First-principles data

| compound | space group | case | functional | remark | result | measured |
|---|---|---|---|---|---|---|
| CoPdO2 delafossite | - | T/K = 300 | r2SCAN+U | - | median MFP of heat-carrying phonons 160 nm; median v_g (heat carriers) 3.8 km/s; median heat-carrier lifetime 36 ps | - |
| CoAuCu | P3m1, trigonal | (11-20) in-plane biaxial strain of +2% | PBEsol+DMFT | - | largest screened d-shell local moment in the paramagnetic phase 1.582 μB; maximum instantaneous local moment of a d shell 1.854 μB; quasiparticle mass enhancement factor m*/m_b 6.459 | - |
| KPtGe2 | Cmcm, orthorhombic | - | r2SCAN meta-GGA | - | density of states at the Fermi energy including spin-orbit interaction 0.36 per eV per atom | - |
| NaCo2O4 | I4_1/amd, tetragonal | - | r2SCAN+U | - | E_f -1.22 eV atom⁻¹ | - |
| Cs2Te2 | Pbam | Sb on Te's site | DD-RSH-CAM | - | E(+1/0) - E_VBM 0.27 eV; E_CBM - E(+1/0) 2.15 eV; E(0/-1) - E_VBM 1.15 eV; E_CBM - E(0/-1) 1.27 eV | - |
| V8W | I4/mmm, tetragonal | (101) face, 8.5 Å thick film | r2SCAN meta-GGA | - | mean nearest-neighbor separation 2.466 Å; geometric slab thickness excluding atomic radii 7.160 Å; minimum interatomic distance 2.387 Å | - |
| amorphous Ti16.7Si8La4.3Nb4.3O66.7 | - | - | r2SCAN+rVV10 | a learned potential made the glass | constant-volume specific heat (harmonic approximation, 500 K) 0.693 J/(g K); constant-volume specific heat (harmonic approximation, 600 K) 0.723 J/(g K) | - |
| NbMn2Ni9 | P4/mmm | double counting: fixed, bands: r2scan, kelvin: 600 | r2SCAN+DMFT at 600 K with a fixed double counting, paramagnetic, with an assumed rate for phonons | - | DMFT resistivity at 600 K 119 μΩ cm; DFT+DMFT thermopower S(600 K) 10.1 uV/K | - |
| Co2Ni9Ir | P4/mmm, tetragonal | - | r2SCAN meta-GGA | - | partial DOS of Co 3d states at E_F per eV and Co atom 1.10; partial DOS of Ni 3d states at E_F per eV and Ni atom 1.02; partial DOS of Ir 5d states at E_F per eV and Ir atom 1.00 | - |
| Ba2ErPuO6 | C2/m, monoclinic | - | HSE06 hybrid DFT | 4f levels left out | computed minimum vertical gap between the valence and conduction bands 3.15 eV | - |
| Gd2Si2O7 | C2/m, monoclinic | - | r2SCAN meta-GGA | - | G 54.9 GPa; tensile modulus 146 GPa; Poisson coefficient 0.33; calculated density 5.41 g/cm³; K 137 GPa; universal anisotropy index A^U 2.1 | Gd2Si2O7 (Pna21): density = 5.46 g/cm³ (X-ray density) |
| Au | Im-3m | (211) surface, ending in Au over Au | r2SCAN meta-GGA | - | workfunction 5.04 eV | Au (phase not stated): work function = 5.2 eV (clean surface, in situ, UPS) |